compound; space group; functional; result
CsMoBr6; #15; r2SCAN+U+rVV10; "electron effective mass in a direction tilted 10 degrees from the a axis 1.4 m_e; electron effective mass me* along the b direction 1.6 m_e; me* (10° from c*) 4.2 m_e"
K2MgTe2; #72; r2SCAN+rVV10; "electron effective mass me* along the c direction 0.25 m_e; electron effective mass along the a axis 0.25 m_e; electron effective mass me* along the b direction 0.28 m_e"
GeB2O5; P1; r2SCAN+rVV10; "electron effective mass me* at 10° to [110] 0.48 m_e; electron effective mass me* at 19° to [1−1−1] 0.63 m_e; electron effective mass me* at 11° to [1−11] 0.74 m_e"
brannerite-type CdV2O6; C2/m; DFT (r2SCAN); "electron effective mass me* along the b direction 1.5 m_e; effective mass of conduction electrons along a direction inclined 12° to the reciprocal lattice vector a* 2.8 m_e; me* at 12° from c 7.5 m_e"
ZnSbO2Cl; P21/m; r2SCAN+rVV10; "electron effective mass me* at 9° to [10−1] 0.54 m_e; electron effective mass me* along the b direction 0.68 m_e; electron effective mass me* at 22° to [101] 0.87 m_e"
LaPmO2Cl2; #99; DFT (r2SCAN); "electron effective mass in the ab plane 0.67 m_e; electron effective mass me* along the c direction 1.3 m_e"
HoI2Cl; #12; r2SCAN+rVV10; "electron effective mass in a direction tilted 13 degrees from the a axis 0.96 m_e; electron effective mass me* along the b direction 1.4 m_e; me* (13° from c*) 2.3 m_e"
Ag2MgO4; #88; DFT (r2SCAN); "electron effective mass in the ab plane 1.7 m_e; electron effective mass me* along the c direction 3.1 m_e"
Li2CeNpSe4; #10; DFT (r2SCAN); "electron effective mass me* along the b direction 0.47 m_e; me* at 15° from c 0.48 m_e; effective mass of conduction electrons along a direction inclined 15° to the reciprocal lattice vector a* 0.65 m_e"
Na2LiNp3Se6; C2/m; r2SCAN+rVV10; "electron effective mass along the a axis 0.32 m_e; electron effective mass me* along the b direction 0.39 m_e; out-of-plane (⊥ ab) electron effective mass m* 0.63 m_e"
BaCuCrSe3; P21/m; DFT (r2SCAN); "electron effective mass me* along the b direction 1.2 m_e; electron effective mass me* along the c direction 6.1 m_e; effective electron mass along a* 22 m_e"
ThUO4; #166; r2SCAN+U; electron effective mass in the ab plane 3.3 m_e